Computed values

Within r2SCAN meta-GGA, intermetallic HfTiAu (space group P4/nmm, no. 129) is found to have a size of the spin moment per titanium atom with spin-orbit interaction included of 0.33 μB.
Pa8ZrS17 (space group C2/m) was studied in r2SCAN meta-GGA, where its size of the spin moment per zirconium atom with spin-orbit interaction included equals 0.22 μB and its total m$_{s}$ (with SOC) equals 9.10 μB per formula unit.
HgFe(SCN)$_{4}$ (iron mercury thiocyanate) (space group I-4, no. 82) was studied in r2SCAN meta-GGA, where its size of the spin moment per iron atom with spin-orbit interaction included equals 3.22 μB and its total m$_{s}$ (with SOC) equals 4.00 μB per formula unit.
Within r2SCAN meta-GGA, intermetallic La$_{4}$YSn$_{3}$ (space group I4/mcm, no. 140) is found to have a size of the spin moment per yttrium atom with spin-orbit interaction included of 0.33 μB and a total m$_{s}$ (with SOC) of 1.59 μB per formula unit.
TiVI$_{6}$ (titanium vanadium iodide) (space group P-31m, no. 162) was studied in r²SCAN+U+rVV10, where its size of the spin moment per vanadium atom with spin-orbit interaction included equals 2.51 μB.
Within r²SCAN+rVV10, HgPaI$_{6}$ (mercury protactinium iodide) (space group C2/m, no. 12) is found to have a size of the spin moment per protactinium atom with spin-orbit interaction included of 0.90 μB and a total m$_{s}$ (with SOC) of 0.92 μB per formula unit.
Within r²SCAN+rVV10, Cs$_{2}$Ag$_{2}$NpSe$_{4}$ (cesium silver neptunium selenide) (space group C2/m, no. 12) is found to have a size of the spin moment per neptunium atom with spin-orbit interaction included of 2.93 μB.
Na$_{4}$ThNp$_{3}$S$_{8}$ (sodium thorium neptunium sulfide) (space group R-3m, no. 166) was studied in r2SCAN meta-GGA, where its size of the spin moment per neptunium atom with spin-orbit interaction included equals 3.58 μB and its total m$_{s}$ (with SOC) equals 12.60 μB per formula unit.
CeBi₂NpO₈ (space group P1̄) was studied in r2SCAN meta-GGA, where its size of the spin moment per neptunium atom with spin-orbit interaction included equals 0.89 μB and its total m$_{s}$ (with SOC) equals 0.93 μB per formula unit.
Ni2PdPt6 (space group C2/m) was studied in r2SCAN meta-GGA, where its size of the spin moment per nickel atom with spin-orbit interaction included equals 1.21 μB.
Within r²SCAN+U, CaUSi$_{2}$O$_{7}$ (space group C2, no. 5) is found to have a size of the spin moment per uranium atom with spin-orbit interaction included of 1.58 μB and a total m$_{s}$ (with SOC) of 1.88 μB per formula unit.
Within r2SCAN meta-GGA, intermetallic Hf$_{4}$CoGa$_{3}$ (space group Pmm2, no. 25) is found to have a size of the spin moment per cobalt atom with spin-orbit interaction included of 1.18 μB.